Simulation summary

compound; symmetry; theory; result
monoclinic Ag₃PuI₂Cl₆; C2/m; r²SCAN+U; "Pu-projected spin moment magnitude from a calculation with spin-orbit coupling 3.73 Bohr magnetons; net spin moment with SOC 3.30 μB per formula unit"
CsMnThS3; Cmcm; r²SCAN+rVV10; "Mn-projected spin moment magnitude from a calculation with spin-orbit coupling 3.70 Bohr magnetons; net spin moment with SOC 4.00 μB per formula unit"
rhombohedral Cs₂Cu₃AcF₁₂; R3̄m; DFT (r2SCAN); "Cu-projected spin moment magnitude from a calculation with spin-orbit coupling 0.95 Bohr magnetons; net spin moment with SOC 3.99 μB per formula unit"
orthorhombic TaPt; Pmma; DFT (r2SCAN); Ta-projected spin moment magnitude from a calculation with spin-orbit coupling 0.21 Bohr magnetons
monoclinic Li₃PuCl₇; Cm; r²SCAN+rVV10; "Pu-projected spin moment magnitude from a calculation with spin-orbit coupling 3.68 Bohr magnetons; net spin moment with SOC 3.84 μB per formula unit"
tetragonal MnNi₇As₂Te₂; I4/mmm; DFT (r2SCAN); "Mn-projected spin moment magnitude from a calculation with spin-orbit coupling 3.64 Bohr magnetons; net spin moment with SOC 4.33 μB per formula unit"
Hf3Ti2Rh3; Immm; DFT (r2SCAN); Ti-projected spin moment magnitude from a calculation with spin-orbit coupling 0.59 Bohr magnetons
monoclinic Cr₂NiIr₈; C2/m; DFT (r2SCAN); Cr-projected spin moment magnitude from a calculation with spin-orbit coupling 2.28 Bohr magnetons
hexagonal YNi₂Sb; P6₃/mmc; DFT (r2SCAN); "Ni-projected spin moment magnitude from a calculation with spin-orbit coupling 0.21 Bohr magnetons; net spin moment with SOC 0.38 μB per formula unit"
triclinic Pu₂Cl₈F; P1̄; r²SCAN+rVV10; Pu-projected spin moment magnitude from a calculation with spin-orbit coupling 3.45 Bohr magnetons
monoclinic K₃Bi₂PuSe₆; C2/m; r²SCAN+rVV10; "Pu-projected spin moment magnitude from a calculation with spin-orbit coupling 4.66 Bohr magnetons; net spin moment with SOC 4.85 μB per formula unit"
La2MnPt7P3; I-4m2; DFT (r2SCAN); Mn-projected spin moment magnitude from a calculation with spin-orbit coupling 4.32 Bohr magnetons
HfVPd14; P4/mmm; DFT (r2SCAN); "V-projected spin moment magnitude from a calculation with spin-orbit coupling 1.63 Bohr magnetons; net spin moment with SOC 1.78 μB per formula unit"
Li2Cr2SnO6; Cmce; r²SCAN+U; Cr-projected spin moment magnitude from a calculation with spin-orbit coupling 2.43 Bohr magnetons
tetragonal VNiPt₂; I4/mmm; DFT (r2SCAN); "V-projected spin moment magnitude from a calculation with spin-orbit coupling 1.02 Bohr magnetons; Ni-projected spin moment magnitude from a calculation with spin-orbit coupling 0.31 Bohr magnetons"
rhombohedral CsNa₂CeI₆; R3; r²SCAN+U; "Ce-projected spin moment magnitude from a calculation with spin-orbit coupling 1.02 Bohr magnetons; net spin moment with SOC 0.99 μB per formula unit"